Pmn21 Cu2HgSiSe4(110) on P-3m1 BaMg2Sb2(0001) by r2SCAN+rVV10 → work of separation 0.615 J/m², shortest distance across 2.55 Å, interface dipole 0.729 eV
α-Sr₂V₂O₇, temperature: 300 K by r2SCAN → median free path (heat carriers) 5.5 nm, median speed (heat carriers) 2.0 km/s, median lifetime (heat carriers) 2.3 ps
FeNi₄ (Immm), (100) biaxial strain, ε = -1.5% by PBEsol (remark: without LO-TO splitting) → highest zone-center phonon 294 cm-1
Ba2AlSbSe5 (Cmc21) by r2SCAN+rVV10 → energy above hull 13 meV/atom, cohesive energy 4.21 eV/atom, density 5.17 g/cm³, formation energy with spin-orbit coupling -1.480 eV/atom
K₂BeSi₄O₁₀ (P2₁/c) by HSE06 → calculated band gap 6.57 eV
PtCuZn2 (Fm-3m) by r2SCAN+rVV10 → magnetic moment 0.00 μB/atom
ZnSi₂P₃ (Imm2) by r2SCAN → states at the Fermi level per eV per atom of its element (Zn 3d) 0.005, states at the Fermi level per eV per atom of its element (Si 3p) 0.19, states at the Fermi level per eV per atom of its element (P 3p) 0.092
CsMg2Zn2P3 (P-4m2) by r2SCAN → electron mass (in the ab plane) 0.35 m_e, electron mass (along c) 0.46 m_e
Ba₂CoInO₅ (P2₁) by r2SCAN+U → highest phonon frequency 712 cm-1, highest longitudinal phonon frequency at gamma 712 cm-1, mean phonon frequency 265 cm-1, Debye temperature of the mean phonon frequency 508 K, widest phonon gap 84 cm-1, zero point energy 49.3 meV/atom
HfNbSi2C4 (P3m1), -2.25% biaxial strain in the (0001) plane by r2SCAN → strain normal to the (0001) plane 1.351 %
Sr2AuP (R3m) by PBEsol → shear modulus (Hill average) 16.81 GPa, Young's modulus (Hill average) 43.37 GPa, energy relative to the Fm-3m structure 83.29 meV/atom, Poisson's ratio (Hill average) 0.290, longitudinal speed of sound in a polycrystal 3.221 km/s
TiNiGa (P6̄2m) by r2SCAN → log moment slope with log volume -1.18, hydrostatic bulk modulus 160 GPa